rVV10 gives PbSnSeTe [P3m1] a formation energy of -0.23 eV/atom.
r²SCAN+U predicts that orthorhombic CaNi₂O₄ [Pbcm, #57] has an elastic constant (C11) of 242 GPa, an elastic constant (C12) of 73.3 GPa, an elastic constant (C13) of 74.8 GPa, an elastic constant (C22) of 247 GPa, an elastic constant (C23) of 125 GPa and an elastic constant (C33) of 304 GPa.
r²SCAN+rVV10 shifted to the HSE06 gap gives triclinic Na₂Sb₅O₃(SCN)₂F₉ [P1̄, #2] an onset of direct absorption at 1 per μm of 4.13 eV, a calculated onset above band gap of 0.07 eV, an onset of direct absorption at 10 per μm of 4.41 eV, a direct absorption at 589 nm of 0.00 per μm and an efficiency of an ideal solar cell 0.5 μm thick by direct absorption of 0.0 %.
r²SCAN+rVV10 predicts that orthorhombic Ca₂Sn₂S₅ [Cmc2₁, #36] has a mean Bader basin volume (Ca) of 14.0 Å³, a mean Bader basin volume (Sn) of 22.2 Å³ and a mean Bader basin volume (S) of 30.8 Å³.
DFT (r2SCAN) gives orthorhombic Mg₆Pd₅Pt [Cmmm, #65] a states at the Fermi level per eV per atom of its element (Pd 4d) of 0.15 and a states at the Fermi level per eV per atom of its element (Pt 5d) of 0.18.
DFT (r2SCAN) gives orthorhombic ScCu₅Ga₇ [Imm2, #44] a density of 7.58 g/cm³, an energy above competing phases of 31 meV/atom, a cohesive energy of 3.56 eV/atom and a states at Fermi level of 0.24 per eV per atom.
WC gives cubic ZnIr₂Ge [Fm3̄m, #225] a density of states within about 0.2 eV of the Fermi level of 0.408 states/eV per atom.
hybrid DFT (HSE06) predicts that orthorhombic Sc₃SeP₂ [Immm, #71] has a formation energy of -1.81 eV/atom.
the RPA on formation and cohesion (on r²SCAN's orbitals) gives hexagonal LiIO₄·3H₂O [P6₃mc, #186] a cohesive energy by the RPA of 3.15 eV per atom and a formation energy by the RPA of -0.90 eV per atom.
r²SCAN+U gives Ca2FeMoO6 [P21/c] a field gradient's asymmetry (Mo) of 0.59.
DFT (r2SCAN) predicts that monoclinic rubidium tantalate [C2/m, #12] has an elastic constant (C46) of 8.4 GPa.
DFT (r2SCAN) gives monoclinic Mg₅Ru [C2/m, #12] a density of 3.18 g/cm³, an energy above competing phases of 53 meV/atom and a states at Fermi level of 0.41 per eV per atom.